First-principles data

[optB86b-vdW] W2Si (space group #70): cell volume (Z = 16) = 695.5 Å³
[r2SCANh] K2AgF6 (space group #139): volume of the conventional unit cell (18 atoms) = 281.9 Å³
[r²SCAN] ZrAu2Al (space group #225): cell volume V (Z = 4) = 288.9 Å³
[r²SCAN] CoPtGe4 (space group R-3m): volume of the unit cell (hexagonal axes, Z = 3) = 293.9 Å³, volume per atom = 16.33 Å³
[HSE06+D3] urea (CH4N2O) (space group #113): unit cell volume (Z = 2) = 141.8 Å³, volume per atom = 8.864 Å³
[r²SCAN] Sc3SbGa4O12 (space group P2): unit cell volume (20 atoms) = 240.4 Å³
[r²SCAN] MnCo3Ga4 (space group #139): volume of the unit cell = 197.0 Å³, number of atoms in the cell = 16
[PBE] CsBaPt4 (space group #216): unit cell volume (24 atoms) = 525.6 Å³, volume per atom = 21.90 Å³
[revPBE] barium gadolinium niobate double perovskite (space group #87): cell volume V = 318.6 Å³, number of atoms in the cell = 20
[r²SCAN] Sc6HfZr2 (space group #12): volume of the unit cell = 434.5 Å³, number of atoms in the cell = 18, volume per atom = 24.14 Å³
[r²SCAN] In2WN2 (space group #194): unit-cell volume = 156.2 Å³, number of atoms in the cell = 10
[r²SCAN] L10 MnPd (space group #123): cell volume = 29.48 Å³, number of formula units Z = 1
[PBEsol] Li3UO4 (space group I4/mmm): unit-cell volume (16 atoms) = 165.3 Å³, volume per atom = 10.33 Å³
[HSE06] CsRbScAgF6 (space group #146): unit-cell volume (hexagonal axes, 30 atoms) = 545.7 Å³
[PBEsol] AuNi2Sn3 (space group #194): volume of the unit cell = 220.4 Å³, number of atoms in the cell = 12, volume per atom = 18.36 Å³
[PET-OMAD-S (machine-learned potential)] Ca6SiGeN6 (space group R3): volume of the conventional unit cell (hexagonal axes) = 648.6 Å³, number of formula units Z = 3
[PBEsol] ordered Ge0.5Si0.5O2 (space group #20): cell volume V (24 atoms) = 350.0 Å³
[HSE06] MoMn2O6 (space group P-31m): cell volume V (Z = 1) = 87.66 Å³
[LDA] ZrNCl (space group R-3m): unit-cell volume (hexagonal axes) = 295.2 Å³, number of formula units Z = 6
[r²SCAN] FeBeSi (space group P4/nmm): unit cell volume (6 atoms) = 59.40 Å³, volume per atom = 9.900 Å³
[r²SCAN] Li2Pt3P (space group P4132): conventional cell volume = 360.7 Å³, number of formula units Z = 4
[r²SCAN] Li2SrSnO4 (space group #121): unit cell volume = 203.0 Å³, number of formula units Z = 2
[PET-OMAD-S (machine-learned potential)] Ag2Cu3InSn2 (space group #6): unit-cell volume = 139.8 Å³, number of formula units Z = 1
[PET-OMAD-S (machine-learned potential)] AuPb2 (space group #140): volume of the unit cell = 304.0 Å³, number of formula units Z = 4, volume per atom = 25.34 Å³